Calculations on trigonal InSb4Te7 (space group P-3m1) with r²SCAN+rVV10 yield a unit cell volume of 387.3 Å³ and a number of formula units Z of 1.
With DFT-PBEsol, we obtain for monoclinic MnRuSi2 (space group P21) a unit cell volume (Z = 2) of 96.40 Å³ and a volume per atom of 12.05 Å³.
Calculations on SrNiGa6 (space group P4/mmm) with DFT-HSE06 yield a unit cell volume of 148.0 Å³ and a number of formula units Z of 1.
Calculations on monoclinic W2Ni3IrCo2 (space group Pm) with DFT-r2SCAN (remark: doubtful: the cells may be in different spin or electronic states, so their differences needn't come from the stated change) yield a unit cell volume of 96.37 Å³, a number of formula units Z of 1 and a volume per atom of 12.05 Å³.
With r²SCAN+rVV10, we obtain for orthorhombic RbICl2 (space group Pnma) a cell volume V (16 atoms) of 516.5 Å³.
Calculations on orthorhombic Fe3Al (space group Cmcm) with DFT-PBEsol yield a volume of the unit cell of 186.0 Å³ and a number of formula units Z of 4.
With MACE-MPA-0 (machine-learned potential), we obtain for trigonal Au4In2Pd3Sb3 (space group P3m1) a volume of the unit cell (Z = 1) of 284.4 Å³.
Calculations on AlInTe2 (space group P4/mmm) with DFT-PBEsol yield a volume of the conventional unit cell of 107.3 Å³ and a number of atoms in the cell of 4.
Calculations on cubic Lu15Co16Ni17 (space group F-43m) with DFT-r2SCAN yield a volume of the conventional unit cell (192 atoms) of 2755 Å³ and a volume per atom of 14.35 Å³.
Calculations on TaNi5 (space group P-62m) with r²SCAN+SOC yield a cell volume of 68.88 Å³ and a number of atoms in the cell of 6.
Calculations on triclinic Ni3ZrO5 (space group P-1) with r²SCAN+U yield a cell volume (Z = 8) of 726.5 Å³ and a volume per atom of 10.09 Å³.
Calculations on rhombohedral SrNi2Cd (space group R-3m) with DFT-PBEsol yield a volume of the unit cell (hexagonal axes) of 249.7 Å³ and a number of formula units Z of 3.
Calculations on cubic VTc2Ga (space group Fm-3m) with DFT-r2SCAN yield a cell volume (Z = 4) of 220.5 Å³.
With r²SCAN+rVV10, we obtain for monoclinic C16H8F2N2O2 (space group P21/c) a volume of the conventional unit cell (Z = 2) of 575.4 Å³.
With DFT-r2SCAN, we obtain for rock-salt InAs (space group Fm-3m) a cell volume of 183.7 Å³ and a number of atoms in the cell of 8.
With rev-vdW-DF2, we obtain for CaSeS (space group Cmcm) a unit-cell volume (12 atoms) of 291.1 Å³ and a volume per atom of 24.26 Å³.
Calculations on Cs3CdIn3Br8 (space group R-3m) with r²SCAN+rVV10 yield a unit-cell volume (hexagonal axes) of 1879 Å³ and a number of formula units Z of 3.
Calculations on rutile VO2 (space group P42/mnm) with rev-vdW-DF2 yield a unit cell volume (Z = 2) of 59.09 Å³.
With DFT-PBEsol, we obtain for monoclinic CoNiSi4 (space group C2/m) a volume of the unit cell of 303.4 Å³ and a number of atoms in the cell of 24.
Calculations on trigonal Pb2CdSeTe2 (space group P-3m1) with PET-OMat-S (machine-learned potential) yield a unit cell volume (6 atoms) of 187.8 Å³.
With DFT-PBE, we obtain for orthorhombic CaMg3F8 (space group Immm) a unit cell volume of 302.4 Å³ and a number of formula units Z of 2.
With DFT-r2SCAN, we obtain for tetragonal Sr2CoO4 (space group I4/mmm) a conventional cell volume (14 atoms) of 178.6 Å³ and a volume per atom of 12.76 Å³.
With DFT-r2SCAN, we obtain for tetragonal CGe2Si5 (space group I-42m) a cell volume V (Z = 2) of 282.4 Å³.
Calculations on orthorhombic NaGd4S5 (space group Immm) with DFT-r2SCAN yield a conventional cell volume of 440.6 Å³ and a number of atoms in the cell of 20.
Calculations on monoclinic MgFeInS4 (space group P21/m) with DFT-r2SCAN yield a cell volume (14 atoms) of 315.7 Å³ and a volume per atom of 22.55 Å³.
With BEEF-vdW, we obtain for zinc-blende GaN (space group F-43m) a unit-cell volume of 95.06 Å³ and a number of atoms in the cell of 8.
With DFT-PBE, we obtain for Zr6NiTe2 (space group P-62m) a cell volume (Z = 1) of 192.1 Å³.
Calculations on tetragonal Sn2HfO4 (space group P42/mbc) with DFT-PBEsol yield a unit-cell volume (Z = 4) of 475.8 Å³ and a volume per atom of 16.99 Å³.
With DFT-r2SCAN, we obtain for orthorhombic LiMnN (space group Fddd) a unit cell volume (48 atoms) of 480.5 Å³.
Calculations on K3Na(SeS)(CO3) (space group P1) with DFT-r2SCAN yield a conventional cell volume of 441.6 Å³ and a number of atoms in the cell of 20.
With r²SCAN+rVV10, we obtain for orthorhombic Sr5Sb2O2 (space group Ima2) a unit cell volume (36 atoms) of 1053 Å³.
With DFT-r2SCAN, we obtain for tetragonal Ti3Cu2Ga (space group P4/mmm) a unit-cell volume (6 atoms) of 88.14 Å³.